Computed values

Within Boltzmann equation in r2SCAN+rVV10, Ag2HgSnTe4 (I-42m) (remark: without scattering by electrons) is found to have a r2SCAN Boltzmann-transport lattice thermal conductivity anisotropy (highest/lowest direction) at 300 K of 1.04, a smallest principal value of the lattice thermal conductivity tensor at 300 K from the Boltzmann transport equation with r²SCAN of 0.67 W m⁻¹ K⁻¹ and a direction-averaged lattice thermal conductivity κL at 300 K from dispersion-corrected r2SCAN of 0.692 W m⁻¹ K⁻¹. Within Boltzmann equation in r2SCAN+rVV10, Li4NpO5 (I4/m) (remark: without scattering by spins) is found to have a r2SCAN Boltzmann-transport lattice thermal conductivity anisotropy (highest/lowest direction) at 300 K of 1.11, a smallest principal value of the lattice thermal conductivity tensor at 300 K from the Boltzmann transport equation with r²SCAN of 4.14 W m⁻¹ K⁻¹ and a direction-averaged lattice thermal conductivity κL at 300 K from dispersion-corrected r2SCAN of 4.29 W m⁻¹ K⁻¹. MgAgBi (F-43m) was studied in Boltzmann equation in r2SCAN+rVV10 (remark: without scattering by electrons; metallic, and in good metals electrons carry most of the heat; the lattice part leaves out scattering by electrons, so may be too high), where its r2SCAN Boltzmann-transport lattice thermal conductivity anisotropy (highest/lowest direction) at 300 K equals 1.00, its smallest principal value of the lattice thermal conductivity tensor at 300 K from the Boltzmann transport equation with r²SCAN equals 2.91 W m⁻¹ K⁻¹ and its direction-averaged lattice thermal conductivity κL at 300 K from dispersion-corrected r2SCAN equals 2.91 W m⁻¹ K⁻¹. CdGa2GeAs4 (I-4) was studied in Boltzmann equation in r2SCAN+rVV10 (remark: without scattering by electrons), where its r2SCAN Boltzmann-transport lattice thermal conductivity anisotropy (highest/lowest direction) at 300 K equals 1.13, its smallest principal value of the lattice thermal conductivity tensor at 300 K from the Boltzmann transport equation with r²SCAN equals 11.08 W m⁻¹ K⁻¹ and its direction-averaged lattice thermal conductivity κL at 300 K from dispersion-corrected r2SCAN equals 12.1 W m⁻¹ K⁻¹.